Rb2H4TeO6 (space group C2/c); r2SCAN+rVV10; electron affinity (EA) of a single layer: 1.84 eV; monolayer thickness excluding van der Waals radii: 4.06 angstrom; interlayer distance in the bulk crystal: 4.47 angstrom; min. interlayer contact length: 1.67 angstrom